TiV4S8 in P63/mmc by r2SCAN → ratio of bulk modulus to shear modulus 1.13, longitudinal wave speed cL 6.18 km s⁻¹, transverse elastic wave velocity vt 3.94 km s⁻¹, mean sound velocity vm 4.33 km s⁻¹, θD 505 K, κL,min 1.2 W/(m·K)
Sc4O4SeS2 in No. 38 by r2SCAN → E_form -2.95 eV/atom
Na2CdSnS4 (sodium cadmium tin sulfide) in No. 5, lattice parameters and atomic positions from r2SCAN+rVV10 by DD-RSH-CAM with spin-orbit coupling → calculated smallest direct band-gap energy Eg,dir 3.92 eV
ZnSn2As3 (zinc tin arsenide) in No. 9 by r²SCAN+rVV10 → main component Vzz of the EFG tensor at Zn 1.35 ×10²¹ V/m², asymmetry parameter η of the Zn EFG tensor 0.99, magnitude of the Zn quadrupole coupling constant 3.99 MHz, highest Zn NQR frequency 1.06 MHz
Sc6Si2Bi in No. 71 by r2SCAN → E_form -0.61 eV/atom
ZrWC2 (zirconium tungsten carbide) in No. 194, (10-12) facet by r2SCAN → electron work function 4.47 eV
tetragonal Sr3SiO5(100)/cubic Tl2PtCl6(100) junction by r²SCAN+rVV10 with HSE06 band edges → VBO (film − the substrate) 1.47 eV, CBO (film − the substrate) 4.52 eV
Eu2IrGa3 in P63/mmc by r2SCAN → N_5d(EF) of Eu in states/(eV·Eu atom) 0.50, N_4f(EF) of Eu in states/(eV·Eu atom) 0.94, N_5d(EF) of Ir in states/(eV·Ir atom) 0.51, N_4s(EF) of Ga in states/(eV·Ga atom) 0.038, N_4p(EF) of Ga in states/(eV·Ga atom) 0.40
La2CdO4 (lanthanum cadmium oxide) in No. 64 by PBEsol → conduction-band effective mass 0.44 mₑ
intermetallic La2Pd4CuZn3 in No. 115 by r2SCAN → unscreened plasma energy of the conduction electrons 4.18 eV, lowest principal unscreened plasma frequency 3.88 eV, ħω of the lowest plasmon 10.88 eV, −ε1/ε2 at 633 nm 0.37, solar absorptivity of the opaque material 37 %, visible transmittance T_vis at a film thickness of 10 nm 31 %
intermetallic Ta7Cr in No. 139 by r²SCAN+rVV10 → average volume per atom 17.1 Å3/atom
Fe6PdPt5 in Immm by r2SCAN → average volume per atom 13.9 Å3/atom
AgAlSiSe4 in No. 82 by r²SCAN+rVV10 → bulk elastic modulus 41 GPa
Mo3C2 (molybdenum carbide) in No. 127, constrained to the Mo3B2 lattice by HSE06 → D(E) averaged from about 0.2 eV below to about 0.2 eV above EF 0.546 states/eV per atom
intermetallic LaPd2InGa2 in No. 164 by r2SCAN → spectral width of the hyperbolic regime 0.00 eV, mean ε2 over 800–2500 nm (interband only, no Drude term) 28
HfAgSn in P63mc by HSE12 → calculated energy gap 0.00 eV